Crystal	Space group	Theory	Conventional cell volume [Å³]	Number of formula units Z
Mg4Pt2Ga3	C2/m	r2SCAN	320.2	2